DFT results

formula  space group  functional  remark  result
InRh₂Zn  Fm3̄m  GGA-PBEsol  -  volume of the conventional unit cell (Z = 4) 235.2 Å³
BaMg2Ag2  I4/mmm  r²SCAN  -  unit-cell volume (Z = 2) 265.9 Å³
Al₃SmSrO₇  Cmm2  r²SCAN  -  unit cell volume (Z = 4) 631.2 Å³
B2 ReTi  -  GGA-PBE  -  unit cell volume (Z = 1) 30.30 Å³
Rb₃SF  Pm3̄m  WC  -  unit cell volume (5 atoms) 146.2 Å³; volume per atom 29.25 Å³
NbTeSe  R3m  optB86b-vdW  -  unit cell volume (hexagonal axes, 9 atoms) 217.3 Å³
H₂TeAsF₅  P2₁  rev-vdW-DF2  doubtful: the cells may differ in a second way, such as a distortion that only some of them made, so their differences needn't come from the stated change  unit cell volume 282.5 Å³; number of atoms in the cell 18; volume per atom 15.70 Å³
CdKCsO₂  Pnma  r²SCAN  -  cell volume V 411.6 Å³; number of atoms in the cell 20; volume per atom 20.58 Å³
VAu₅O₄  P1̄  r²SCAN+U  -  unit cell volume 1344 Å³; number of atoms in the cell 80
GeSiO₄  P3₁21  r²SCAN  -  cell volume (18 atoms) 234.5 Å³
Ga₁₀Co₁₄Fe₆Cs  P4̄m2  r²SCAN  -  volume of the conventional unit cell (Z = 1) 426.2 Å³
As₂O₂Se  I4/mmm  r²SCAN  -  volume of the conventional unit cell (Z = 2) 142.4 Å³
Sr2EuSbBr3  P4/mmm  r²SCAN+rVV10  -  volume of the conventional unit cell (Z = 1) 256.4 Å³
InNi₁₅La₄₇N  Cm  r²SCAN  -  unit cell volume (Z = 2) 3864 Å³
In2TiO5  Pnma  r²SCAN+rVV10  -  unit-cell volume (Z = 4) 390.4 Å³; volume per atom 12.20 Å³
KFr₃Br₄  Cmmm  r²SCAN  -  conventional cell volume (Z = 2) 768.6 Å³; volume per atom 48.04 Å³
La₄GePTe₂  Cmmm  GGA-PBEsol  -  unit cell volume 486.2 Å³; number of formula units Z 2; volume per atom 30.39 Å³
AlLu₃O₆  Cmc2₁  r²SCAN  -  volume of the unit cell (40 atoms) 492.0 Å³
chalcopyrite CuInSe2  I-42d  GGA-PBE  -  unit cell volume (Z = 4) 420.7 Å³
Cu₂La₄O  I4/mmm  WC  -  unit cell volume 345.3 Å³; number of atoms in the cell 14; volume per atom 24.66 Å³
MnNiSe₂  R3̄m  r²SCAN  -  volume of the unit cell (hexagonal axes, 12 atoms) 215.3 Å³
SiSn  P-4m2  PET-OMAD-S (machine-learned potential)  -  volume of the conventional unit cell 213.4 Å³; number of formula units Z 4
CuIn  P6₃/mmc  HSE  -  unit cell volume 76.89 Å³; number of atoms in the cell 4
Hf₂NiO₆  P1̄  r²SCAN+U  -  cell volume 860.4 Å³; number of atoms in the cell 72